First-principles data

We ran MACE-MPA-0+D3(BJ) (machine-learned potential) on Pb4HfZrSn2O12 (space group Amm2) and found that its volume of the unit cell is 570.9 Å³ and its number of formula units Z is 2.
When Fe2Ni3Al3 (space group Amm2) is calculated with EAM (force field), the unit cell volume (16 atoms) is 205.6 Å³.
When Rb2RuF6 (space group P-3m1) is calculated with DFT-PBEsol, the cell volume V (Z = 1) is 146.0 Å³ and the volume per atom is 16.22 Å³.
We ran DFT (r2SCAN) on In2AlAs2Sb (space group P-3m1) and found that its unit cell volume (Z = 1) is 138.1 Å³.
We ran DFT-PBEsol on YSc2In2N5 (space group R-3m) and found that its unit cell volume (hexagonal axes) is 370.4 Å³ and its number of atoms in the cell is 30.
We ran r2SCAN+rVV10 on NbSe2Br2 (space group P-1) and found that its unit cell volume is 261.7 Å³ and its number of formula units Z is 2.
We ran DFT-PBE on KLiTa2S6 (space group R3) and found that its unit cell volume (hexagonal axes) is 649.3 Å³ and its number of atoms in the cell is 30.
When Cr2Si (space group P-3m1) is calculated with PET-OMat-S (machine-learned potential), the unit cell volume is 71.80 Å³ and the number of formula units Z is 2.